manganese tetraboride in Pnnm, No. 58 by r²SCAN => unit cell volume (Z = 2) 72.00 Å³
Hf5Mn4Co in P4/mmm by GGA-PBEsol => unit cell volume (Z = 1) 151.7 Å³
In<sub>2</sub>AlN<sub>2</sub>As in I-4m2, No. 119 by GGA-PBEsol => unit cell volume 201.3 Å³, number of atoms in the cell 12
KBiS2 in R-3m by PET-OMat-S (machine-learned potential) => unit cell volume (hexagonal axes, 12 atoms) 334.1 Å³
ScAl<sub>3</sub>O<sub>6</sub> in R3, No. 146 by GGA-PBEsol => unit cell volume (hexagonal axes, Z = 3) 277.3 Å³
Nb<sub>5</sub>C<sub>6</sub> in P6<sub>3</sub>/mcm, No. 193 by GGA-PBEsol => unit cell volume (22 atoms) 257.0 Å³, volume per atom 11.68 Å³
CaIn<sub>3</sub> in Pm-3m, No. 221 by MS1 => unit cell volume (Z = 1) 103.7 Å³
Zr<sub>2</sub>Ir<sub>3</sub>Cd<sub>2</sub> in R-3m, No. 166 by r²SCAN => unit cell volume (hexagonal axes, Z = 3) 396.3 Å³
NbSi<sub>4</sub>C<sub>3</sub>Ge<sub>2</sub> in P3m1, No. 156 by GGA-PBEsol => unit cell volume 136.6 Å³, number of formula units Z 1
rhombohedral chromium(III) chloride by rev-vdW-DF2 => unit cell volume (hexagonal axes) 523.9 Å³, number of formula units Z 6
C10H6Cd2Cl4CuN4O4 in C2/c by r²SCAN+rVV10 => unit cell volume 1777 Å³, number of atoms in the cell 124, volume per atom 14.33 Å³
Ta in Im-3m by r²SCAN => unit cell volume 36.09 Å³, number of atoms in the cell 2, volume per atom 18.04 Å³
wurtzite boron arsenide in P6<sub>3</sub>mc, No. 186 by GGA-PBE => unit cell volume 56.94 Å³, number of atoms in the cell 4, volume per atom 14.23 Å³
Pb5CdSe6 in C2/m by GGA-PBEsol => unit cell volume 657.8 Å³, number of formula units Z 2
La6MgNi2 in Immm by r²SCAN => unit cell volume 1080 Å³, number of formula units Z 4
InAl<sub>2</sub>GaAs<sub>2</sub>Sb<sub>2</sub> in Pm, No. 6 by r²SCAN+D3(BJ)+SOC => unit cell volume (8 atoms) 215.1 Å³, volume per atom 26.89 Å³